trigonal TaMoN2 (P-3m1, trigonal) by SevenNet-l3i5 (machine-learned potential) -> conventional cell volume (4 atoms) 43.66 Å³, volume per atom 10.92 Å³
Hf2ZrWN4 (Pmm2) by TM -> unit-cell volume 89.36 Å³, number of formula units Z 1
trigonal HgSiNAs (P3m1, trigonal) by PBE -> cell volume V (4 atoms) 77.41 Å³, volume per atom 19.35 Å³
hexagonal Cu5In (P-62m, hexagonal) by r²SCAN+D3(BJ)-ATM -> volume of the conventional unit cell (Z = 1) 77.21 Å³
triclinic Ba3SrSn2Te6 (P1, triclinic) by PBEsol -> unit cell volume 456.7 Å³, number of formula units Z 1, volume per atom 38.05 Å³
HfSe2 (P42/mnm) by PBEsol -> volume of the unit cell (Z = 2) 151.5 Å³
tetragonal YSc4Ir5 (P4/mmm, tetragonal) by r²SCAN -> volume of the unit cell (10 atoms) 171.8 Å³, volume per atom 17.18 Å³
cubic ScMnCuPt (F-43m, cubic) by LDA -> cell volume (16 atoms) 235.6 Å³
orthorhombic AlNbO4 (Cmmm, orthorhombic) by PBEsol -> conventional cell volume 123.8 Å³, number of atoms in the cell 12, volume per atom 10.31 Å³
Ca10CuAg (I4/mmm) by PET-OMAD-S (machine-learned potential) -> unit cell volume 824.1 Å³, number of formula units Z 2
Ga2GeS (I-42d) by r²SCAN -> volume of the unit cell (Z = 4) 353.3 Å³
stishovite (SiO2) (P42/mnm) by PET-OMat-S+D3(BJ) (machine-learned potential) -> unit cell volume (Z = 2) 47.42 Å³
monoclinic HfZr2CrN4 (C2/m, monoclinic) by r²SCAN -> unit cell volume 179.4 Å³, number of atoms in the cell 16
orthorhombic BaYbLuNiO5 (Imm2, orthorhombic) by MACE-MPA-0 (machine-learned potential) -> unit cell volume 238.6 Å³, number of formula units Z 2, volume per atom 13.25 Å³
monoclinic Ca5Cd (C2/m, monoclinic) by HSE06 (remark: doubtful: it relaxed to a cell whose proportions differ from the given one's by over 8%) -> cell volume V 469.3 Å³, number of formula units Z 2
monoclinic Y2ScCu3O6 (C2/m, monoclinic) by MACE-MPA-0 (machine-learned potential) -> unit cell volume 358.6 Å³, number of formula units Z 2